Simulation summary

Crystal & Symmetry & Method & Unit-cell volume (hexagonal axes) [Å³] & Number of atoms in the cell \\
\hline
Al$_2$Ga$_3$P$_2$Sb$_3$ & R3m, #160 & PET-OMat-S (machine-learned potential) & 787.0 & 30 \\